Formula; Symmetry; Theory; Result
AuInO₂; R-3m; DFT-PBEsol; "unit cell volume (hexagonal axes) 176.0 Å³; number of atoms in the cell 12"
CoZnPF; P4/nmm; r2SCAN+rVV10; unit cell volume (8 atoms) 119.4 Å³
Y₅Si₃H; P6₃/mcm; DFT (r2SCAN); unit cell volume (18 atoms) 389.3 Å³
YPt₃Si; P4mm; revTPSS; "unit cell volume (Z = 1) 86.95 Å³; volume per atom 17.39 Å³"
Fe2Pt3Pd7; C2/m; HSE12s; unit cell volume (Z = 2) 352.5 Å³
FeCo₃B₄; Cm; MACE-MPA-0 (machine-learned potential); "unit cell volume 125.4 Å³; number of atoms in the cell 16; volume per atom 7.839 Å³"
AgMn2AlTe4; I-42m; r2SCAN+rVV10; "unit cell volume 487.7 Å³; number of atoms in the cell 16; volume per atom 30.48 Å³"
CuAsF₆; R-3m; DFT (r2SCAN); "unit cell volume (hexagonal axes) 309.8 Å³; number of formula units Z 3; volume per atom 12.91 Å³"
Cu₃AsSe₄; Pmm2; DFT-PBEsol; "unit cell volume 169.7 Å³; number of formula units Z 1"
Ca₂Al₃Si; R-3m; DFT (r2SCAN); "unit cell volume (hexagonal axes, Z = 3) 362.9 Å³; volume per atom 20.16 Å³"
CsRb(ClO₃)₂; C2/c; DFT (r2SCAN); "unit cell volume 846.8 Å³; number of formula units Z 4"
HfCu3SeS3; R3m; DFT (r2SCAN); "unit cell volume (hexagonal axes) 519.0 Å³; number of formula units Z 3"